Simulation summary

According to r2SCAN+rVV10, RbNa2CeBr8 [P2/m] has a hull distance of 76 meV/atom, an E_coh of 3.22 eV/atom, a Fermi-level density of states of 0.05 per eV per atom, an unrenormalized Sommerfeld coefficient γ_0 of 1.4 mJ/(mol K²) and a calculated density of 3.65 g cm⁻³.
At the harmonic phonons (r2SCAN+U, with PBEsol+U's Born charges) level, Ca2FeMo3O12 [I41/a] (element: Fe) shows a ratio of upper to lower edge of the lowest phonon band gap (r2SCAN+U, 1 if no gap) of 1.6, a zero-point energy (r2SCAN+U) of 69.2 meV/atom, a vibrational entropy at 298 K (r2SCAN+U) of 373 J/(mol K), a harmonic lattice specific heat at T = 298 K at the r²SCAN+U level of 337 J/(mol K), a phonon band centre of Fe (r2SCAN with a Hubbard U correction) of 126 cm-1 and a mean force constant of the iron sublattice at the r²SCAN+U level of 66 N/m.
According to r2SCAN, V6Cr5Fe [Immm] has a hull distance of 12 meV/atom, an E_coh of 4.20 eV/atom, a Fermi-level density of states of 0.74 per eV per atom, an unrenormalized Sommerfeld coefficient γ_0 of 21.0 mJ/(mol K²) and a calculated density of 6.80 g cm⁻³.
According to r2SCAN, Ag2GaBS4 [I-4] has a vibrational entropy at 50 K of 39.2 J/(mol K), a vibrational entropy at 100 K of 91.2 J/(mol K), a vibrational entropy at 200 K of 176.8 J/(mol K), a vibrational entropy at 298 K of 240.8 J/(mol K), a vibrational entropy at 600 K of 368.8 J/(mol K) and a vibrational entropy at 1000 K of 468.0 J/(mol K).
According to r2SCAN+U+rVV10, Rb2TlMnCl6 [P-1] has a hull distance of 47 meV/atom, a Fermi-level density of states of 0.12 per eV per atom, an unrenormalized Sommerfeld coefficient γ_0 of 2.8 mJ/(mol K²), a calculated density of 3.75 g cm⁻³ and a formation energy per atom including spin-orbit coupling of -1.672 eV/atom.
At the r2SCAN+rVV10 level, Ba2SnTeS5 [Cmc21] shows a hull distance of 90 meV/atom, an E_coh of 4.12 eV/atom, a Fermi-level density of states of 0.11 per eV per atom, an unrenormalized Sommerfeld coefficient γ_0 of 2.34 mJ/(mol K²), a calculated density of 4.51 g cm⁻³ and a formation energy per atom including spin-orbit coupling of -1.255 eV/atom.
At the r2SCAN level, VPd12Cu3 [P4/mmm] shows a hull distance of 21 meV/atom, an E_coh of 4.22 eV/atom, a Fermi-level density of states of 0.98 per eV per atom, an unrenormalized Sommerfeld coefficient γ_0 of 37.0 mJ/(mol K²) and a calculated density of 11.08 g cm⁻³.
According to r2SCAN, ZrPdIn [P-62m] has a hull distance of 7 meV/atom, an E_coh of 4.74 eV/atom, a Fermi-level density of states of 0.44 per eV per atom, an unrenormalized Sommerfeld coefficient γ_0 of 3.12 mJ/(mol K²) and a calculated density of 8.90 g cm⁻³.